First-principles data

NaCu2ZrCl8 (P-1, No. 2); r²SCAN+rVV10 shifted to the HSE06 gap; calculated onset–gap separation (E_onset − E_gap) 0.08 eV; absorption threshold for vertical transitions at α = 10 μm⁻¹ 1.08 eV; absorption coefficient at 589 nm from direct transitions 0.38 per μm; ideal solar cell efficiency for a 0.5 μm thick absorber with direct absorption only 20.5 %
RbCu(SeO4)2 (C2/m); r²SCAN; E_form -0.9 eV per atom
filled skutterudite PrRu4Sb12; r²SCAN; real part of the relative permittivity at 633 nm 17; Im(ε) at 633 nm 19
InGa5Sb6 (R3, No. 146), neutral point defect V(Ga) (site 2 of 3), 24-atom supercell, referenced to the pure elements; r²SCAN; formation energy 2.3 eV
Y3Rh4In (P4/mmm, No. 123); r²SCAN; number of electrons in occupied 4d states per Y atom 2.0; mean energy of the filled yttrium 4d states measured from the Fermi level -2.68 eV; number of electrons in occupied 4d states per Rh atom 8.4; mean energy of the filled rhodium 4d states measured from the Fermi level -2.46 eV; number of electrons in occupied 5s states per In atom 1.1; mean energy of the filled indium 5s states measured from the Fermi level -6.49 eV
LuBiO3 (C2/c, No. 15); r²SCAN; elastic stiffness C46 13.7 GPa
Sc2TiGaN (P4/mmm, No. 123); r²SCAN; ħω_p (intraband, unscreened) 2.86 eV; minimum unscreened plasma energy over polarizations 2.65 eV; lowest-energy plasmon 15.33 eV; fraction of incident sunlight absorbed by an opaque specimen 52 %; light transmittance τv of a 10 nm layer 19 %; energy width ΔE of the hyperbolic window 0.00 eV
Ti6Ga2C (P4/mmm, No. 123); r²SCAN; percentage lattice strain Δa/a at 1% volume dilatation 0.30; % change in c per 1% change in cell volume 0.40
SnTi2Se6 (R-3, No. 148); HSE06+D3(BJ); E_form -0.9 eV per atom
Mg2GeO4 (Fd-3m), Al on Ge's site; r²SCAN with HSE06 band edges (remark: further charges may be stable); emission FWHM at 300 K for electron capture in charge state 0 0.75 eV
CaYCuSi (F-43m); WC; calculated bandgap 0.0 eV
Zn3MnS4 (I-42m, No. 121); r²SCAN+rVV10, with HSE06's ε∞; ω_max(Γ) with LO–TO splitting 350 cm⁻¹
Ba2OTe(001)/BaSiO3(001); r²SCAN+rVV10; work of separation W_sep 0.384 J m⁻²; smallest cross-interface atomic separation 2.75 Å; interfacial dipole 0.686 eV
Ca4PdSn8 (Pmm2), 119Sn Mössbauer spectrum; r²SCAN; average isomer shift relative to CaSnO3 or SnO2 2.31 mm/s
alpha-HgI2, conduction-band electrons; r²SCAN + spin-orbit coupling; maximum power factor divided by relaxation time at 300 K with a Seebeck coefficient magnitude of at least 100 μV/K 1.8 ×10¹⁰ W/(m K² s); maximum power factor divided by relaxation time at 600 K with a Seebeck coefficient magnitude of at least 100 μV/K 4.8 ×10¹⁰ W/(m K² s); maximum power factor divided by relaxation time at 900 K with a Seebeck coefficient magnitude of at least 100 μV/K 11 ×10¹⁰ W/(m K² s)
Zn3Al2Cr12Se24 (I-4m2, No. 119); HSE; calculated bandgap 1.2 eV